Al$_2$Ge$_2$O$_7$ (No. 2) | r²SCAN | conventional cell volume (22 atoms) 199.3 Å³
Ba$_2$ZrNbO$_6$ (No. 123) | GGA-PBE | conventional cell volume 148.0 Å³ | number of atoms in the cell 10 | volume per atom 14.80 Å³
Zn$_4$GeAs$_4$ (No. 1) | r²SCAN | conventional cell volume 574.8 Å³ | number of formula units Z 3
CaGdPTe (No. 160) | GGA-PBEsol | conventional cell volume (hexagonal axes, Z = 3) 320.5 Å³
BaMgP$_2$S$_6$ (No. 4) | GGA-PBE | conventional cell volume 491.6 Å³ | number of formula units Z 2 | volume per atom 24.58 Å³
Lu2CrO6 (C2/c) | r²SCAN | conventional cell volume (Z = 4) 420.8 Å³
FeRuIr$_4$ (No. 36) | r²SCAN | conventional cell volume 331.4 Å³ | number of formula units Z 4
Ti$_2$Co$_4$AgIr (No. 123) | r²SCAN | conventional cell volume 100.3 Å³ | number of formula units Z 1
EuZn$_3$Si$_3$ (No. 194) | PBE+U | conventional cell volume 294.7 Å³ | number of atoms in the cell 14 | volume per atom 21.05 Å³
RaHfS$_3$ (No. 140) | r²SCAN+rVV10 | conventional cell volume 499.4 Å³ | number of formula units Z 4 | volume per atom 24.97 Å³
1T-zirconium(IV) telluride (No. 164) | rVV10 | conventional cell volume (Z = 1) 94.06 Å³
Cu$_3$Ga (No. 194) | WC | conventional cell volume (Z = 2) 96.45 Å³
MnNiBi (No. 216) | r²SCAN | conventional cell volume 222.5 Å³ | number of atoms in the cell 12
neodymium cobalt oxide (No. 221) | PET-OMat-S (machine-learned potential) | conventional cell volume (Z = 1) 54.41 Å³
CaLaRu4P4 (Cmmm) | PET-OMat-S (machine-learned potential) | conventional cell volume (Z = 2) 342.2 Å³
Ac2AgIn3 (Cm) | r²SCAN | conventional cell volume (12 atoms) 354.6 Å³
Rb$_2$PtP$_2$ (No. 63) | GGA-PBE | conventional cell volume (Z = 4) 616.8 Å³ | volume per atom 30.84 Å³
ScSbSTe$_2$ (No. 8) | GGA-PBEsol | conventional cell volume 551.3 Å³ | number of formula units Z 4 | volume per atom 27.57 Å³
LiCd2InTe2Se2 (Fmm2) | GGA-PBEsol | conventional cell volume 957.3 Å³ | number of formula units Z 4
Ag2SnS2Te (Cmc21) | SevenNet-0+D3(BJ) (machine-learned potential) | conventional cell volume 645.3 Å³ | number of atoms in the cell 24
zinc-blende ZnS (No. 216) | LDA | conventional cell volume (Z = 4) 149.6 Å³ | volume per atom 18.71 Å³
Hf$_2$ZrSiO$_8$ (No. 38) | LDA | conventional cell volume (Z = 2) 246.3 Å³ | volume per atom 10.26 Å³
Ge$_4$Te$_2$SeS (No. 1) | GGA-PBE | conventional cell volume (8 atoms) 203.8 Å³
B$_3$GaP$_4$ (No. 156) | HISS+SOC | conventional cell volume (Z = 1) 107.0 Å³ | volume per atom 13.37 Å³